Computed values

When Mg2Pt3Au3 in Pmmm is calculated with DFT-r2SCAN, the unscreened intraband plasma energy is 5.23 eV, the minimum unscreened ħω_p over polarizations is 5.12 eV, the −Re(ε)/Im(ε) at a wavelength of 633 nm is 0.18, the solar absorptance α$_{s}$ (opaque) is 37 %, the daylight transmission at 10 nm thickness is 18 % and the spectral width of the hyperbolic regime is 0.00 eV.
We ran DFT-r2SCAN on Pt$_{3}$Ba in R$\bar{3}$m and found that its unscreened intraband plasma energy is 5.57 eV, its minimum unscreened ħω_p over polarizations is 1.54 eV, its energy of the lowest-lying plasmon is 20.43 eV, its −Re(ε)/Im(ε) at a wavelength of 633 nm is 0.43 and its solar absorptance α$_{s}$ (opaque) is 41 %.
When Y2ZnS in Cmcm is calculated with DFT-r2SCAN, the unscreened intraband plasma energy is 3.29 eV, the minimum unscreened ħω_p over polarizations is 2.43 eV, the −Re(ε)/Im(ε) at a wavelength of 633 nm is 0.86, the solar absorptance α$_{s}$ (opaque) is 42 %, the daylight transmission at 10 nm thickness is 53 % and the mean interband ε″ (800–2500 nm) is 33.
When Al$_{2}$AuRh in Cm is calculated with DFT-r2SCAN, the unscreened intraband plasma energy is 3.87 eV, the minimum unscreened ħω_p over polarizations is 2.84 eV, the energy of the lowest-lying plasmon is 18.15 eV, the solar absorptance α$_{s}$ (opaque) is 48 %, the daylight transmission at 10 nm thickness is 24 % and the spectral width of the hyperbolic regime is 0.00 eV.
When Au$_{2}$ScBaSb$_{2}$ in P$\bar{3}$m1 is calculated with r²SCAN+rVV10, the unscreened intraband plasma energy is 2.69 eV, the minimum unscreened ħω_p over polarizations is 0.94 eV, the energy of the lowest-lying plasmon is 11.62 eV, the solar absorptance α$_{s}$ (opaque) is 53 %, the daylight transmission at 10 nm thickness is 28 % and the spectral width of the hyperbolic regime is 0.11 eV.
We ran DFT-r2SCAN on Ag$_{2}$PtBa$_{4}$ in C2/m and found that its unscreened intraband plasma energy is 2.37 eV, its minimum unscreened ħω_p over polarizations is 1.97 eV, its energy of the lowest-lying plasmon is 6.11 eV, its −Re(ε)/Im(ε) at a wavelength of 633 nm is 0.35, its solar absorptance α$_{s}$ (opaque) is 48 % and its daylight transmission at 10 nm thickness is 45 %.
We ran DFT-r2SCAN on Ga$_{3}$NiBa$_{4}$ in Pmm2 and found that its unscreened intraband plasma energy is 2.16 eV, its minimum unscreened ħω_p over polarizations is 1.20 eV, its energy of the lowest-lying plasmon is 9.04 eV, its solar absorptance α$_{s}$ (opaque) is 50 %, its daylight transmission at 10 nm thickness is 30 % and its spectral width of the hyperbolic regime is 0.00 eV.
When Ga$_{5}$AgMg$_{6}$ in Cmmm is calculated with DFT-r2SCAN, the unscreened intraband plasma energy is 7.94 eV, the minimum unscreened ħω_p over polarizations is 7.71 eV, the energy of the lowest-lying plasmon is 12.88 eV, the −Re(ε)/Im(ε) at a wavelength of 633 nm is 1.4, the solar absorptance α$_{s}$ (opaque) is 17 % and the daylight transmission at 10 nm thickness is 19 %.